Computed values

Within DFT (r2SCAN), Zr5Co4Pt (P4/mmm, #123) is found to have an energy above hull of 45 meV/atom, a cohesive energy of 5.75 eV/atom, a states at Fermi level of 0.75 per eV per atom, an unenhanced Sommerfeld coefficient of 17.8 mJ/(mol K²), a density of 8.66 g/cm³ and a formation energy with spin-orbit coupling of -0.448 eV/atom.

Within DFT (r2SCAN), Sc2Ir12Si7 (P-6, #174) is found to have an energy above hull of 0.0 meV/atom, a cohesive energy of 6.86 eV/atom, a states at Fermi level of 0.26 per eV per atom, an unenhanced Sommerfeld coefficient of 13.0 mJ/(mol K²), a density of 14.05 g/cm³ and a formation energy with spin-orbit coupling of -0.825 eV/atom.